DFT results

Within r2SCAN meta-GGA, SrMg2Ag (Cmcm) is found to have a unit cell volume of 433.1 Å³ and a number of formula units Z of 4.
Within PBE+U, NaAg4CrO4 (Pmmn) is found to have a unit cell volume (20 atoms) of 302.4 Å³.
Ni2GeSi (P21) was studied in DFT-LDA, where its unit cell volume equals 92.74 Å³, its number of formula units Z equals 2 and its volume per atom equals 11.59 Å³.
Within r²SCAN+rVV10, Ga3O3N (R-3m) is found to have a unit cell volume (hexagonal axes, Z = 6) of 429.7 Å³.
Zn2SnSiAs4 (I-4) was studied in r2SCAN meta-GGA, where its unit cell volume equals 373.3 Å³, its number of formula units Z equals 2 and its volume per atom equals 23.33 Å³.
Within GGA-PBEsol, Cs3Li3P2 (R-3m) is found to have a unit cell volume (hexagonal axes, 24 atoms) of 737.6 Å³.
Hf3Nb5N8 (Fmm2) was studied in GGA-PBEsol, where its unit cell volume equals 687.6 Å³ and its number of formula units Z equals 4.
Ba2MoWO8 (I-4) was studied in GGA-PBE, where its unit cell volume equals 420.7 Å³ and its number of formula units Z equals 2.
Th(PO4)Cl (Pbcm) was studied in r²SCAN+rVV10, where its unit cell volume equals 490.6 Å³ and its number of atoms in the cell equals 28.
Within MACE-MPA-0 (machine-learned potential), In3GaTe4 (I422) is found to have a unit cell volume of 520.5 Å³, a number of atoms in the cell of 16 and a volume per atom of 32.53 Å³.
Cd3HgSeTe3 (R3m) was studied in PET-OMat-S (machine-learned potential), where its unit cell volume (hexagonal axes) equals 836.5 Å³ and its number of formula units Z equals 3.
CaCoGa4 (Pmma) was studied in r2SCAN meta-GGA, where its unit cell volume equals 203.6 Å³ and its number of atoms in the cell equals 12.